crystal & symmetry & system & functional & remark & result & observed \\
\hline
CrHoBr6 & C2 & - & r²SCAN+U+rVV10 & 4f levels left out & energy above hull 20 meV/atom; density 4.80 g/cm³; net moment without 4f moments 3 μB per formula unit & - \\
K2CO3 & P21/c & - & DFT (r2SCAN) & - & elastic constant (C44) 11.9 GPa; elastic constant (C55) 15.9 GPa; elastic constant (C66) 24.2 GPa; elastic constant (C15) -16.3 GPa; elastic constant (C25) -0.5 GPa; elastic constant (C35) -4.8 GPa & - \\
Pt2Pd2Rh & R-3m & - & DFT (r2SCAN) & - & magnetisation 0.41 T; spin polarisation at Fermi level -2 % & - \\
AlPt4Mg3 & P4/mmm & - & DFT (r2SCAN) & - & elastic constant (C11) 233 GPa; elastic constant (C12) 93.8 GPa; elastic constant (C13) 124 GPa; elastic constant (C33) 186 GPa; elastic constant (C44) 84.3 GPa; elastic constant (C66) 65.8 GPa & - \\
ordered Cd0.5Zn0.5Se & I-42d & - & r²SCAN+rVV10 and r²SCAN & signs depend on the cell's orientation & piezoelectric strain coefficient (d14) 5.3 pC/N; piezoelectric strain coefficient (d36) 5.4 pC/N & - \\
IrSr2BaO5 & Immm & - & DFT (r2SCAN) & - & calculated least direct gap 0.30 eV; calculated band gap with spin-orbit coupling 0.21 eV & - \\
A15 AuZr3 & - & - & DFT (r2SCAN) & - & elastic constant (C11) 232 GPa; elastic constant (C12) 70.7 GPa; elastic constant (C44) 43.2 GPa & - \\
weberite-type AlNiNa2F7 & - & - & r²SCAN+U & - & Neel temperature 7.8 K; mean field temperature 14 K; Curie Weiss temperature -14 K; magnon bandwidth 3.8 meV; fastest magnon speed 1.8 km/s; slowest magnon speed 0.94 km/s & Néel temperature = 18 K (weberite), Curie-Weiss temperature = -24 K \\
C13H16O4S & P21 & - & r²SCAN+rVV10 & - & hole mass (at 9° from [101]) 9.5 m_e; hole mass (along b) 13 m_e; hole mass (along [10−1]) 20 m_e & - \\
Sc3CuO6 & P-31m & - & DFT (r2SCAN) & - & calculated band gap 1.57 eV & - \\
Ba10N5Cl4F & R-3m & - & r²SCAN+rVV10 & - & mean Bader basin volume (Ba) 27.2 Å³; mean Bader basin volume (N) 21.1 Å³; mean Bader basin volume (Cl) 32.8 Å³; mean Bader basin volume (F) 16.5 Å³ & - \\
In9Ir3Ca2 & Cmcm & 193Ir Mössbauer spectrum & DFT (r2SCAN) & - & mean isomer shift against Ir metal -0.85 mm/s & - \\
BiPd9Mn2 & P4/mmm & - & DFT (r2SCAN) & - & electrons per atom (filled shells, Bi 6p) 2.9; band centre from the Fermi level (filled shells, Bi 6p) -4.61 eV & - \\
NiCu3S4 & I-42m & - & DFT (r2SCAN) & - & reflectance (450 nm) 23 %; reflectance (550 nm) 66 %; reflectance (633 nm) 78 %; reflectance (650 nm) 79 % & - \\
cubic CsH (110)/tetragonal CuGaSe2 (110) & - & - & r²SCAN+rVV10 & - & work of separation 1.03 J/m²; shortest distance across 1.58 Å; interface dipole -2.27 eV & - \\
V6ZrHfGe4 & Amm2 & biaxially strained by +2.4% in the (001) plane & DFT (PBEsol) & - & energy relative to the unstrained cell 15.48 meV/atom; mean in-plane stress, positive in tension 6.598 GPa & - \\
ZnScGe & P63/mmc & - & DFT (r2SCAN) & - & highest phonon energy 34 meV & - \\
IrNiBa2 & R3m & - & r²SCAN+rVV10 & - & electrons per atom (filled shells, Ba 5p) 6.0; band centre from the Fermi level (filled shells, Ba 5p) -13.72 eV; electrons per atom (filled shells, Ni 3d) 8.9; band centre from the Fermi level (filled shells, Ni 3d) -1.63 eV; electrons per atom (filled shells, Ir 5d) 8.5; band centre from the Fermi level (filled shells, Ir 5d) -2.22 eV & - \\
PdSi on Si(001), with segregated Pt & - & - & r²SCAN with HSE06 band edges & this method failed its lab check & electron barrier 0.68 eV; hole barrier 0.44 eV & - \\
Zn6Ti & R-3m & - & DFT (r2SCAN) & - & permittivity at 633 nm (ε1) 2.9; permittivity at 633 nm (ε2) 15 & - \\
Bi10Se3 & R-3m & - & r²SCAN+rVV10 & - & mean Bader basin volume (Bi) 33.3 Å³; mean Bader basin volume (Se) 31.3 Å³ & - \\
Y5CaS6 & C2/m & - & DFT (r2SCAN) & - & permittivity at 633 nm (ε1) -5.8; permittivity at 633 nm (ε2) 1.4 & - \\
Sn2YBa2F11 & P32 & 119Sn Mössbauer spectrum & DFT (r2SCAN) & - & mean isomer shift against CaSnO3 or SnO2 3.41 mm/s & - \\
WNa3O3F3 & R3 & +1.2% strain applied along the [0001] axis & SOGGA11 & - & mean electronic relative permittivity 2.254; long-wavelength refractive index (mean over directions) 1.501; birefringence (extraordinary less ordinary index) -0.070 & - \\
M-type hexaferrite Fe12BaO19 & - & - & r²SCAN+U & - & energy of formation -1.81 eV/atom & - \\
BaMn3(PO4)3 & Imma & (010) surface, ending in half a plane of O over half a plane of BaPO2, half a plane of O and MnO2 & DFT (r2SCAN) & - & surface energy 0.61 J/m2 & - \\
VNbSi & P4/nmm & - & hybrid DFT (HSE06) & doubtful: it includes the strain energy of another functional's geometry & energy of formation -0.78 eV/atom & - \\
CsCl-type TbMg (100)/rhombohedral CuRhO2 (01-12) & - & - & r²SCAN+rVV10 & this method failed a lab check: work of separation & work of separation 3.87 J/m² & - \\
HgTl2SnI4 & C2/m & neutral He interstitial, 24-atom cell & hybrid DFT (HSE06) & - & calculated widest gap near the Fermi level 2.094 eV; calculated gap between filled and empty levels 2.094 eV & - \\
C40 CrSi2 & - & - & DFT-LDA & - & lowest optical phonon at the zone centre (negative if imaginary) 209.9 cm⁻¹ & - \\
Co2CaBaSi2 & P4mm & - & OFR2 & - & energy of formation -0.50 eV/atom & - \\
AlScTeO6 & P-31c & - & DFT (r2SCAN) & - & elastic constant (C11) 361 GPa; elastic constant (C12) 138 GPa; elastic constant (C13) 109 GPa; elastic constant (C33) 242 GPa; elastic constant (C44) 106 GPa; elastic constant (C15) 16.5 GPa & - \\